First-principles data

AlInO₃ (R-3) was studied in G₀W₀@r²SCAN, with spin-orbit coupling where it matters, averaged at 300 K, over all directions, where its G₀W₀ mean hole effective mass m_h* equals 2.31 mₑ.